Computed values

Q: What does HSE06+D3(BJ) give for GaIn3Se4 (R3m, no. 160) ([11-20] axis strained uniaxially by +0.8%)?
A: The calculated bandgap is 1.04 eV.